crystal  symmetry  theory  result
SrGeOSe$_2$  P2$_1$2$_1$2$_1$  DFT (r2SCAN)  number of 4p electrons per selenium atom in filled states 4.9; VBM-referenced center of mass of the occupied Se 4p partial DOS -1.30 eV
BaSrMnS3  Pnma  r²SCAN+rVV10  number of 5p electrons per barium atom in filled states 6.0; VBM-referenced center of mass of the occupied Ba 5p partial DOS -11.97 eV; number of 3d electrons per manganese atom in filled states 5.4; VBM-referenced center of mass of the occupied Mn 3d partial DOS -2.32 eV; number of 3p electrons per sulfur atom in filled states 5.3; VBM-referenced center of mass of the occupied S 3p partial DOS -1.99 eV
C$_4$H$_6$N$_8$O$_8$  P2$_1$  r²SCAN+rVV10  number of 2p electrons per carbon atom in filled states 2.6; VBM-referenced center of mass of the occupied C 2p partial DOS -5.99 eV; number of 1s electrons per hydrogen atom in filled states 0.6; VBM-referenced center of mass of the occupied H 1s partial DOS -5.27 eV; number of 2p electrons per oxygen atom in filled states 4.4; VBM-referenced center of mass of the occupied O 2p partial DOS -2.78 eV
La$_2$MgIr$_3$Al$_4$  P-4m2  DFT (r2SCAN)  number of 5d electrons per lanthanum atom in filled states 2.2; occupied La 5d band centre relative to E$_F$ -2.65 eV; number of 4f electrons per lanthanum atom in filled states 0.2; occupied La 4f band centre relative to E$_F$ -1.92 eV; number of 5d electrons per iridium atom in filled states 8.2; occupied Ir 5d band centre relative to E$_F$ -2.68 eV
Ni9Sn2Te  P4/mmm  DFT (r2SCAN)  number of 3d electrons per nickel atom in filled states 8.9; occupied Ni 3d band centre relative to E$_F$ -1.93 eV; number of 5s electrons per tin atom in filled states 1.5; occupied Sn 5s band centre relative to E$_F$ -8.76 eV; number of 5p electrons per tin atom in filled states 3.0; occupied Sn 5p band centre relative to E$_F$ -4.69 eV
C13H10CrO5S  P-1  r²SCAN+rVV10  number of 2p electrons per oxygen atom in filled states 4.4; VBM-referenced center of mass of the occupied O 2p partial DOS -6.25 eV; number of 3p electrons per sulfur atom in filled states 3.7; VBM-referenced center of mass of the occupied S 3p partial DOS -4.00 eV
URhGe2  Immm  DFT (r2SCAN)  number of 4s electrons per germanium atom in filled states 1.3; occupied Ge 4s band centre relative to E$_F$ -8.87 eV; number of 4p electrons per germanium atom in filled states 2.6; occupied Ge 4p band centre relative to E$_F$ -3.19 eV
Ca$_3$AgGa$_3$Si$_2$  P-62m  DFT (r2SCAN)  number of 3p electrons per silicon atom in filled states 3.5; occupied Si 3p band centre relative to E$_F$ -2.42 eV
YHf$_2$NiCu$_2$Al$_3$  Amm2  DFT (r2SCAN)  number of 3d electrons per copper atom in filled states 9.6; occupied Cu 3d band centre relative to E$_F$ -3.53 eV; number of 3p electrons per aluminum atom in filled states 2.5; occupied Al 3p band centre relative to E$_F$ -2.91 eV
ScRhCuZn  I-4m2  DFT (r2SCAN)  number of 3d electrons per zinc atom in filled states 9.9; occupied Zn 3d band centre relative to E$_F$ -7.46 eV
α-V$_5$As$_3$  -  DFT (r2SCAN)  number of 3d electrons per vanadium atom in filled states 4.1; occupied V 3d band centre relative to E$_F$ -2.03 eV; number of 4s electrons per arsenic atom in filled states 1.5; occupied As 4s band centre relative to E$_F$ -12.71 eV; number of 4p electrons per arsenic atom in filled states 3.8; occupied As 4p band centre relative to E$_F$ -5.06 eV
La2Ni4Ge3Sb  P4mm  DFT (r2SCAN)  number of 5d electrons per lanthanum atom in filled states 2.3; occupied La 5d band centre relative to E$_F$ -2.63 eV; number of 4f electrons per lanthanum atom in filled states 0.2; occupied La 4f band centre relative to E$_F$ -1.96 eV; number of 3d electrons per nickel atom in filled states 8.9; occupied Ni 3d band centre relative to E$_F$ -1.86 eV
Sr$_2$RhPdBi$_2$  Ibam  r²SCAN+rVV10  number of 6p electrons per bismuth atom in filled states 4.0; occupied Bi 6p band centre relative to E$_F$ -2.81 eV
MoPd$_3$Pt$_4$  I4/mmm  DFT (r2SCAN)  number of 4d electrons per molybdenum atom in filled states 5.0; occupied Mo 4d band centre relative to E$_F$ -3.60 eV; number of 4d electrons per palladium atom in filled states 9.2; occupied Pd 4d band centre relative to E$_F$ -2.94 eV; number of 5d electrons per platinum atom in filled states 8.9; occupied Pt 5d band centre relative to E$_F$ -3.57 eV
Y2AuC  P63/mmc  DFT (r2SCAN)  number of 4d electrons per yttrium atom in filled states 2.0; number of 5d electrons per gold atom in filled states 9.6; occupied Au 5d band centre relative to E$_F$ -5.12 eV; number of 2p electrons per carbon atom in filled states 3.4; occupied C 2p band centre relative to E$_F$ -1.89 eV
Hg$_7$P$_4$Br$_6$  P2$_1$/c  r²SCAN+rVV10  number of 5d electrons per mercury atom in filled states 9.9; VBM-referenced center of mass of the occupied Hg 5d partial DOS -6.12 eV; number of 3p electrons per phosphorus atom in filled states 3.8; number of 4p electrons per bromine atom in filled states 5.7; VBM-referenced center of mass of the occupied Br 4p partial DOS -1.49 eV
Sr$_2$Au$_4$Zn$_3$Bi  P-4m2  DFT (r2SCAN)  number of 5d electrons per gold atom in filled states 9.8; occupied Au 5d band centre relative to E$_F$ -4.77 eV; number of 3d electrons per zinc atom in filled states 10; occupied Zn 3d band centre relative to E$_F$ -7.51 eV; number of 6s electrons per bismuth atom in filled states 1.9; occupied Bi 6s band centre relative to E$_F$ -11.24 eV
Sr$_2$W$_3$O$_{10}$  C2/m  r²SCAN+U  number of 5d electrons per tungsten atom in filled states 3.2; VBM-referenced center of mass of the occupied W 5d partial DOS -5.78 eV; number of 2p electrons per oxygen atom in filled states 5.0; VBM-referenced center of mass of the occupied O 2p partial DOS -4.61 eV
C$_{11}$H$_{11}$FN$_2$OS  P-1  r²SCAN+rVV10  number of 2p electrons per carbon atom in filled states 2.7; VBM-referenced center of mass of the occupied C 2p partial DOS -5.35 eV; number of 1s electrons per hydrogen atom in filled states 0.7; VBM-referenced center of mass of the occupied H 1s partial DOS -5.87 eV; number of 2p electrons per oxygen atom in filled states 4.6; VBM-referenced center of mass of the occupied O 2p partial DOS -3.57 eV
FeIr$_5$  P2/m  DFT (r2SCAN)  number of 3d electrons per iron atom in filled states 6.5; occupied Fe 3d band centre relative to E$_F$ -3.56 eV; number of 5d electrons per iridium atom in filled states 7.9; occupied Ir 5d band centre relative to E$_F$ -3.78 eV
Hf$_2$Cr$_3$Mn  C2/m  DFT (r2SCAN)  number of 5d electrons per hafnium atom in filled states 3.1; occupied Hf 5d band centre relative to E$_F$ -1.83 eV; number of 3d electrons per chromium atom in filled states 5.1; occupied Cr 3d band centre relative to E$_F$ -1.94 eV; number of 3d electrons per manganese atom in filled states 5.7; occupied Mn 3d band centre relative to E$_F$ -2.55 eV
Ni7Ga  Fm-3m  DFT (r2SCAN)  number of 3d electrons per nickel atom in filled states 8.8; occupied Ni 3d band centre relative to E$_F$ -2.20 eV; number of 4s electrons per gallium atom in filled states 1.3; occupied Ga 4s band centre relative to E$_F$ -7.89 eV; number of 4p electrons per gallium atom in filled states 2.7; occupied Ga 4p band centre relative to E$_F$ -4.59 eV
GeSi$_2$S$_6$  C2/c  DFT (r2SCAN)  number of 4s electrons per germanium atom in filled states 1.2; VBM-referenced center of mass of the occupied Ge 4s partial DOS -10.14 eV; number of 4p electrons per germanium atom in filled states 2.1; number of 3p electrons per silicon atom in filled states 2.2; number of 3p electrons per sulfur atom in filled states 4.5; VBM-referenced center of mass of the occupied S 3p partial DOS -2.59 eV
Ti$_2$MnPdSb$_2$  R3m  DFT (r2SCAN)  number of 5s electrons per antimony atom in filled states 1.6; occupied Sb 5s band centre relative to E$_F$ -10.33 eV; number of 5p electrons per antimony atom in filled states 3.8; occupied Sb 5p band centre relative to E$_F$ -3.67 eV
Tl4CeY3Se8  R-3m  r²SCAN+rVV10  number of 6s electrons per thallium atom in filled states 1.9; VBM-referenced center of mass of the occupied Tl 6s partial DOS -5.34 eV; number of 6p electrons per thallium atom in filled states 0.9; number of 5d electrons per cerium atom in filled states 1.8; number of 4f electrons per cerium atom in filled states 1.2; VBM-referenced center of mass of the occupied Ce 4f partial DOS -0.25 eV
Sc5Zr5Ge6  Amm2  DFT (r2SCAN)  number of 4p electrons per germanium atom in filled states 3.2; occupied Ge 4p band centre relative to E$_F$ -2.73 eV
ZrMnSb$_2$  P-3m1  DFT (r2SCAN)  number of 5p electrons per antimony atom in filled states 3.8; occupied Sb 5p band centre relative to E$_F$ -3.01 eV
KTlO  C2/m  DFT (r2SCAN)  number of 2p electrons per oxygen atom in filled states 5.0; VBM-referenced center of mass of the occupied O 2p partial DOS -1.89 eV
La$_2$BiCuS$_5$  Pnma  DFT (r2SCAN)  number of 5d electrons per lanthanum atom in filled states 1.7; number of 4f electrons per lanthanum atom in filled states 0.2; VBM-referenced center of mass of the occupied La 4f partial DOS -2.05 eV; number of 6s electrons per bismuth atom in filled states 1.9; VBM-referenced center of mass of the occupied Bi 6s partial DOS -10.24 eV; number of 6p electrons per bismuth atom in filled states 2.1
TaVMn2Ir2Al2  P-4m2  DFT (r2SCAN)  number of 5d electrons per tantalum atom in filled states 3.9; occupied Ta 5d band centre relative to E$_F$ -3.66 eV; number of 3d electrons per vanadium atom in filled states 3.8; occupied V 3d band centre relative to E$_F$ -2.68 eV; number of 3d electrons per manganese atom in filled states 6.1; occupied Mn 3d band centre relative to E$_F$ -1.38 eV
Ga(OH)$_3$  R-3  DFT (r2SCAN)  number of 4s electrons per gallium atom in filled states 0.5; VBM-referenced center of mass of the occupied Ga 4s partial DOS -5.83 eV; number of 4p electrons per gallium atom in filled states 0.8; VBM-referenced center of mass of the occupied Ga 4p partial DOS -3.52 eV; number of 2p electrons per oxygen atom in filled states 5.0; VBM-referenced center of mass of the occupied O 2p partial DOS -2.48 eV
La$_2$PdAl  R3m  DFT (r2SCAN)  number of 5d electrons per lanthanum atom in filled states 2.4; occupied La 5d band centre relative to E$_F$ -1.70 eV; number of 4f electrons per lanthanum atom in filled states 0.2; occupied La 4f band centre relative to E$_F$ -1.28 eV; number of 4d electrons per palladium atom in filled states 9.2; occupied Pd 4d band centre relative to E$_F$ -3.39 eV